crystal	space group	method	remark	net magnetic moment [μB/formula unit]
Eu2AlSiO6	Fm-3m	r²SCAN	the magnetic order is undecided	13.0
Ni3GeBi	P-6m2	r2SCAN+rVV10	-	0.00
Th3Co2Tl2	Cmmm	r²SCAN	-	0.00
Na2LiAu2Sn2	P-4m2	r²SCAN	-	0.00
InP3 (indium triphosphide)	R-3m	PBE	-	0.00
EuNi5In	R-3m	r²SCAN	-	5.28
BaMnWO6	P312	r²SCAN	-	3.00
CoNiBeSi	P21	r²SCAN	the magnetic order is undecided	1.0
CaBiO2Cl	I4mm	r2SCAN+rVV10	-	0.00
K2CuAuI4	Fmm2	r2SCAN+rVV10	-	0.00
Ba3In2Pb2	Immm	r²SCAN	-	0.00
MnSe2 (manganese diselenide)	Pa-3	PBEsol	other calculations of this phase find no net moment	1.04
Heusler Fe2VGa	-	r²SCAN	-	0.00
Na2Si2O5 (disodium disilicate)	I-4c2	r²SCAN	-	0.00
Sc2CuSi2	C2/m	r²SCAN	the magnetic order is undecided	0.42
CuF2	P42/mnm	r2SCAN+U	-	0.00
Ti2Pd2Ag2InAl	P-4m2	r²SCAN	-	0.00
LiFe3F7	C2/c	r²SCAN	-	0.00
Co21Ni2Pt	Immm	r²SCAN	another spin order may be lower	40.98
MnCuGe	F-43m	r²SCAN	-	4.00
Sr2P2S6	R-3	r2SCAN+rVV10	-	0.00
AgCr(SO4)2	C2/m	r²SCAN	-	0.00
Lu5IrSb2	I4/mcm	r²SCAN	-	0.00
Co6Pt	R-3	r²SCAN	-	11.65
TiCr2Al5	I4/mmm	r²SCAN	-	0.00
Na5(IO3)4F·2H2O	I4	r2SCAN+rVV10	-	0.00
Fe2OCl4·4H2O	P-42m	r2SCAN+U+rVV10	-	0.00
AgTiNS	Pmn21	r²SCAN	-	0.00
Hf6V2Ge	P-6m2	r²SCAN	-	0.00
Li2BaGeS4	I-42m	r²SCAN	-	0.00
NiCo2Ge2	P-6m2	HSE06	not the ground state	2.83
Ca2(PF6)2ClF	P-1	r²SCAN	-	0.00